Simulation summary

Cs10Si4Te3 (P-42m) by G0W0 with spin-orbit coupling -> computed bandgap energy 2.33 eV
AgTiO(PO4) (C2/c) by r²SCAN -> m*_DOS (electrons) 5.2 m₀, effective conduction band density of states (300 K) 3e+20 per cm³, ΔE to next CB 0.03 eV, hole effective mass 7.3 m₀, hole DOS effective mass 11 m₀, valence-band effective DOS at room temperature 9e+20 per cm³
LiYbCu2P2 (P-3m1) by r²SCAN -> occupied P 3p band center relative to the Fermi level -3.48 eV
MgCd2Zn3Te6 (Pm), V_{Te}^{0} (site 4 of 6), 24-atom supercell, elemental reference states by rMS-RPBEl (remark: doubtful: it includes the strain energy of another functional's geometry) -> energy of formation 2.46 eV
tungsten carbide/aluminum arsenide (110) interface by r2SCAN with HSE06 band edges (remark: this method failed a lab check: a barrier's change between two contacts on one III–V crystal; this method failed a lab check: a barrier's change between two nitrides or other such compounds on Si or Ge) -> n-type Schottky barrier 0.81 eV, p-type Schottky barrier 1.18 eV
Ni on SiGe(001) by r2SCAN with HSE06 band edges -> n-type Schottky barrier 0.76 eV, p-type Schottky barrier 0.27 eV
15R-ZnS by r²SCAN -> one-dimensional r.m.s. amplitude of vibration of zinc atoms at 0 K 0.047 angstrom, one-dimensional r.m.s. amplitude of vibration of sulfur atoms at 0 K 0.049 angstrom
Gd2S3-type Y2O3 (Pnma) by HSE06 -> computed smallest valence-to-conduction band separation at the same k-point 4.27 eV [experimental value: Y2O3 (Ia-3): band gap 5.6 eV (approximate)]